Calculations on Sr3Rh3Sn in Cmcm with DFT (r2SCAN) yield an optical dielectric constant (real part, 633 nm) of -0.91 and an imaginary part of the relative permittivity at 633 nm of 18. Calculations on CeNa$_{2}$Se$_{4}$U in P2/m, No. 10 with r2SCAN+rVV10 shifted to the HSE06 gap yield a calculated absorption onset relative to the band gap of 0.03 eV, a direct absorption onset at α = 10 μm⁻¹ of 1.45 eV, an α at 589 nm (direct transitions only) of 10 per μm and an ideal PCE at 0.5 μm absorber thickness (direct transitions only) of 32.1 %.